Computed values

The (001) surface plane of NbSiAs (P4/nmm, tetragonal) was studied in learned potential, on a structure that it relaxed and DFT didn't, where its MLIP adsorption energy E_ads of H at the MLIP-relaxed geometry equals 0.03 eV, its energy of adsorption of CH₃ from a machine-learning force field (MLFF) at the MLFF-relaxed geometry equals 0.40 eV and its hydrogen adsorption energy minus CH₃ adsorption energy, relaxed and evaluated with a machine-learning interatomic potential equals -0.37 eV.

Within learned potential, on a structure that it relaxed and DFT didn't, the (001) surface plane of Hf₂CuSb₃ (P4̄m2, tetragonal) is found to have a MLIP adsorption energy E_ads of H at the MLIP-relaxed geometry of -0.10 eV, an energy of adsorption of OH from a machine-learning force field (MLFF) at the MLFF-relaxed geometry of -0.28 eV and a hydrogen adsorption energy minus OH adsorption energy, relaxed and evaluated with a machine-learning interatomic potential of 0.19 eV.

Within learned potential, on a structure that it relaxed and DFT didn't, the (111) surface plane of NiRh₃As₂ (P4̄m2, tetragonal) is found to have a MLIP adsorption energy E_ads of H at the MLIP-relaxed geometry of -0.70 eV, an energy of adsorption of CH₃ from a machine-learning force field (MLFF) at the MLFF-relaxed geometry of 0.37 eV and a hydrogen adsorption energy minus CH₃ adsorption energy, relaxed and evaluated with a machine-learning interatomic potential of -1.07 eV.